DFT results

formula, symmetry, functional, "S (undoped, τ ∝ 1/DOS, 900 K) [μV K⁻¹]"
Cu₂InGaS₄, No. 121, HSE06 + SOC, -782
Se2S, P21, r2SCAN + SOC, 363